Calculated properties

When Zr<sub>2</sub>GaN (space group P6<sub>3</sub>/mmc) (element: Ga) is calculated with r²SCAN, harmonic, at constant volume, the harmonic heat capacity at 298 K by r2SCAN is 86.4 J/(mol K). When Zr<sub>2</sub>GaBi<sub>3</sub> (space group P-4m2) is calculated with DFT-r2SCAN, the energy above hull is 49 meV/atom, the cohesive energy is 3.89 eV/atom, the states at Fermi level is 0.40 per eV per atom, the unenhanced Sommerfeld coefficient is 5.58 mJ/(mol K²), the density is 9.94 g/cm³ and the formation energy with spin-orbit coupling is -0.359 eV/atom. We ran DFT-r2SCAN on BaSrMgGa (space group F-43m) and found that its energy above hull is 109 meV/atom, its cohesive energy is 2.29 eV/atom, its states at Fermi level is 0.96 per eV per atom, its unenhanced Sommerfeld coefficient is 9.08 mJ/(mol K²) and its density is 3.81 g/cm³. We ran r²SCAN+rVV10 on Ba<sub>8</sub>PdZn<sub>2</sub> (space group C2/m) and found that its energy above hull is 63 meV/atom, its cohesive energy is 2.46 eV/atom, its states at Fermi level is 0.78 per eV per atom, its unenhanced Sommerfeld coefficient is 20.1 mJ/(mol K²) and its density is 3.98 g/cm³. We ran r²SCAN+U on U(PO4)Cl (space group Cmcm) and found that its vibrational entropy (50 K) is 14.7 J/(mol K), its vibrational entropy (100 K) is 46.9 J/(mol K), its vibrational entropy (200 K) is 105.7 J/(mol K), its vibrational entropy (298 K) is 151.9 J/(mol K), its vibrational entropy (600 K) is 251.3 J/(mol K) and its vibrational entropy (1000 K) is 333.9 J/(mol K). When Y<sub>16</sub>Mg<sub>3</sub>Ir<sub>4</sub>Al (space group R3m) is calculated with DFT-r2SCAN, the energy above hull is 0.0 meV/atom, the cohesive energy is 4.78 eV/atom, the states at Fermi level is 0.84 per eV per atom, the unenhanced Sommerfeld coefficient is 47.3 mJ/(mol K²), the density is 5.88 g/cm³ and the formation energy with spin-orbit coupling is -0.473 eV/atom. We ran DFT-PBEsol on Co<sub>2</sub>Al<sub>3</sub>Si (space group Pn-3m) and found that its mean linear thermal expansion coefficient at 300 K is 9.424 10⁻⁶/K, its mean Grüneisen parameter at 300 K is 1.490, its heat capacity at constant pressure at 300 K is 136.80 J/(mol K) and its entropy at 298.15 K is 148.62 J/(mol K). We ran DFT-r2SCAN on Hf<sub>2</sub>Co<sub>2</sub>Ir (space group P4/mbm) and found that its energy above hull is 173 meV/atom, its cohesive energy is 6.29 eV/atom, its states at Fermi level is 0.73 per eV per atom, its unenhanced Sommerfeld coefficient is 8.55 mJ/(mol K²), its density is 14.65 g/cm³ and its formation energy with spin-orbit coupling is -0.442 eV/atom. We ran r²SCAN+rVV10 on BiGaAl2S6 (space group C2/c) and found that its isochoric heat capacity (50 K) is 59 J/(mol K), its isochoric heat capacity (100 K) is 121 J/(mol K), its isochoric heat capacity (200 K) is 192 J/(mol K), its isochoric heat capacity (298 K) is 219 J/(mol K), its isochoric heat capacity (600 K) is 241 J/(mol K) and its isochoric heat capacity (1000 K) is 246 J/(mol K). We ran DFT-r2SCAN on PdCuAuIn (space group F-43m) and found that its energy above hull is 53 meV/atom, its cohesive energy is 3.72 eV/atom, its states at Fermi level is 0.32 per eV per atom, its unenhanced Sommerfeld coefficient is 3.00 mJ/(mol K²), its density is 12.44 g/cm³ and its formation energy with spin-orbit coupling is -0.267 eV/atom. We ran DFT-r2SCAN on LaMg<sub>2</sub>In<sub>2</sub> (space group P4/nmm) and found that its energy above hull is 39 meV/atom, its cohesive energy is 2.85 eV/atom, its states at Fermi level is 0.36 per eV per atom, its unenhanced Sommerfeld coefficient is 4.20 mJ/(mol K²) and its density is 5.25 g/cm³. When RuCoNi<sub>2</sub>Si<sub>8</sub> (space group R-3m) (at 9 GPa) is calculated with PBEsol+DMFT, the electronic heat capacity coefficient γ is 6.70 mJ/(mol K²).